Simulation summary

CsCuS₄ in P2₁2₁2₁, Br_S center, 4a (0.18, 0.9, 0.1)
functional: r2SCAN+rVV10 with HSE06 band edges
zero-phonon line (ZPL) for electron capture at q = 0: 1.50 eV
Franck-Condon shift dFC for capture of an electron by a center of charge 0: 0.23 eV
⟨ħω⟩ (e⁻ capture, initial q = 0): 23 meV
lower bound on the HR factor for electron capture at charge 0: 10.3
classical electron capture barrier ΔEb (initial charge 0): 1.72 eV
photoluminescence peak energy for radiative recombination of a conduction-band electron with the defect in charge state 0: 1.27 eV

Rb3CrBr6 in R-3c
functional: r2SCAN+U+rVV10
average volume per atom: 35.0 Å3/atom

Bi₂O₂Se (101) [I4/mmm]/AgCu₂PS₄ (010) [Pmn2₁] junction
functional: r2SCAN+rVV10
work of separation W_sep: 0.429 J m⁻²
shortest interatomic distance across the interface: 2.04 Å
interfacial dipole: -0.900 eV

Zr₃Ni₂RuGa₃ in P6̄2m
functional: r2SCAN
bulk modulus: 158 GPa

BaSrMgSi₂O₇ in P2₁, V_Si center, 2a (0.44, 0.47, 0.6)
functional: r2SCAN with HSE06 band edges
(2+/+) thermodynamic transition level above the valence band edge: 0.90 eV
(2+/+) thermodynamic transition level below the conduction band edge: 5.40 eV
(+/0) thermodynamic transition level above the valence band edge: 2.03 eV
donor ionization energy (+/0): 4.27 eV
acceptor ionization energy (0/-): 2.78 eV
(0/-) thermodynamic transition level below the conduction band edge: 3.51 eV

In2AsP in Cm
functional: PBEsol
E_form: -0.19 eV per atom

Hf₂ONCl₂ in R3m
functional: r2SCAN
spectral width of the transparent region above the lowest plasmon frequency: 0.03 eV
width of the energy window where the principal components of Re ε differ in sign: 0.46 eV
C*ab: 12
perceptual lightness L*: 40
a* (redness/greenness): 12
b* (yellowness/blueness): -3

Ba₂YZrO₆ in C2/m, biaxially strained by +2.4% in the (001) plane, cell otherwise fixed
functional: PBEsol
remark: without LO-TO splitting
top zone-centre optical mode: 675 1/cm

GdSi₂ contact to Ge (110)
functional: r2SCAN with HSE06 band edges
remark: 4f levels left out
n-SBH: 0.44 eV
p-SBH: 0.21 eV

Hf₆CoAs₂ in P6̄2m
functional: r2SCAN
ε′(633 nm): -1.0
imaginary part of the relative permittivity at 633 nm: 23

Na₂CuAsTe₄ in I4̄2m
functional: v2-sregTM
near-Fermi-level density of states (DOS, window half-width ≈ 0.2 eV): 0.515 states/eV per atom

α-Ta5Si3 in I4/mcm
functional: r2SCAN
percent a-axis strain at 1% volumetric strain: 0.32
percent change in lattice parameter c per 1% change in volume: 0.35

Li₄RuO₅ in C2/c
functional: r2SCAN
average volume per atom: 10.1 Å3/atom

Cs2InBr5 in I4mm
functional: r2SCAN+rVV10 shifted to the HSE06 gap
E_onset (direct absorption, α = 1/μm): 3.81 eV
computed excess of the optical onset over the energy gap: 0.17 eV
E_onset (direct absorption, α = 10/μm): 4.45 eV
absorption coefficient at 589 nm from direct transitions: 0.00 per μm
ideal solar conversion efficiency of a 0.5 micron thick PV cell without phonon-assisted absorption: 0.2 %

HfTa₄Nb₂C₇ in P1̄, neutral V_Nb center, 28 atoms per supercell
functional: optB88-vdW
near-Fermi-level density of states (DOS, window half-width ≈ 0.4 eV): 0.258 states/eV per atom

Ba2In(OH)7 in C2/c
functional: r2SCAN shifted to the HSE06 gap
E_onset (direct absorption, α = 1/μm): 5.65 eV
computed excess of the optical onset over the energy gap: 0.22 eV
E_onset (direct absorption, α = 10/μm): 6.53 eV
absorption coefficient at 589 nm from direct transitions: 0.00 per μm
ideal solar conversion efficiency of a 0.5 micron thick PV cell without phonon-assisted absorption: 0.0 %

Sr₂Rh₃CuBi₄ in P4̄m2
functional: r2SCAN+rVV10
Fermi-level DOS including spin-orbit effects: 0.62 per eV per atom

LiGa(NH₂)₄ in P2₁, holes in the valence band
functional: HSE06 with spin–orbit coupling
peak relaxation-time-normalized power factor at room temperature: 6.6 ×10¹⁰ W/(m K² s)
peak relaxation-time-normalized power factor at 600 K: 11 ×10¹⁰ W/(m K² s)
peak relaxation-time-normalized power factor at 900 K: 12 ×10¹⁰ W/(m K² s)

Y₂Ni₃CuSi₄ in P4̄m2
functional: r2SCAN
Im ε_inter at ħω = 0.5 eV: 42
Im ε_inter at ħω = 0.75 eV: 31
Im ε_inter at ħω = 1 eV: 31
Im ε_inter at ħω = 1.25 eV: 20
Im ε_inter at ħω = 1.5 eV: 13
Im ε_inter at ħω = 2 eV: 11

AgTlS in P6̄m2
functional: mBJ
effective mass of electrons: 0.26 m0

amorphous Zr–Ti–N (72 at.% Zr, 18 at.% Ti and 10 at.% N)
functional: r2SCAN
remark: a learned potential made the glass; some cells are partly ordered; this method failed its lab check
combined electronic and vibrational thermal conductivity at 600 K: 9.07 W m-1 K-1

Y₂RhIr₃ in R3̄m
functional: r2SCAN
average volume per atom: 17.8 Å3/atom

TaCoSi in F4̄3m
functional: LDA
median optical transition energy: 3.159 eV

Cd₄TeSeS₂ in I4̄2m, Hᵢ center
functional: r2SCAN+rVV10 with HSE06 band edges
(+/-) thermodynamic transition level above the valence band edge: 1.45 eV
(+/-) thermodynamic transition level below the conduction band edge: 0.14 eV

Rh₆In₃BiS₄ in C2/c, non-spin-polarized
functional: HSE06
E_form: -0.70 eV per atom

Ca7Al10 in R-3m
functional: r2SCAN
remark: metallic, and in good metals electrons carry most of the heat
B/G ratio: 1.51
longitudinal sound velocity vL: 6.24 km s⁻¹
transverse wave speed cT: 3.70 km s⁻¹
mean sound speed: 4.10 km s⁻¹
Debye temperature θD: 421 K
glass limit of κ_lat: 0.90 W m-1 K-1

Nb₂Se in C2/m
functional: r2SCAN
density ρ: 7.81 g/cm3
energy relative to the most stable decomposition products: -21 meV per atom
cohesive energy: 5.75 eV per atom
DOS(EF): 0.53 per eV per atom

NbV₄W₅ in P4/mmm
functional: r2SCAN
density of states at the Fermi level: 0.78 per eV per atom

Ta4C in I41/amd
functional: PET-OMAD-S (machine-learned potential)
average volume per atom: 15.3 Å3/atom

TiO₃ in R3̄m
functional: HSE06
computed E_gap: 0.00 eV

Zr₃Cu₂Zn in Cmmm
functional: r2SCAN
reflectance (λ = 450 nm): 45 %
reflectance (λ = 550 nm): 52 %
reflectance (λ = 633 nm): 53 %
reflectance (λ = 650 nm): 53 %

InF3 in Im-3
functional: r2SCAN
E_form: -2.80 eV per atom
expt.: InF3 (R-3c): formation enthalpy -1189 kJ/mol, or -3.081 eV/atom